DFT results

Within DFT (r2SCAN), an interstitial Al atom (Al(i)) in cubic Fe2Pd [Fd-3m, cubic] is found to have a volume that one added Al atom takes up of 23.5 Å³ and a change of the cell's net moment with one Al atom added of -0.31 μB.